Simulation summary

| Formula | Space group | Case | Theory | Largest atomic magnetic moment from r²SCAN+U+V [μ_B] |
|---|---|---|---|---|
| CuFeO(OH)2F | P1 | element: Fe | r2SCAN+U+V (U and V by linear response) | 4.01 |